Simulation summary

Formula	Space group	Method	Unit cell volume (8 atoms) [Å³]	Volume per atom [Å³]
BaZnPb6	P4/mmm	HSE06 hybrid DFT	268.8	33.60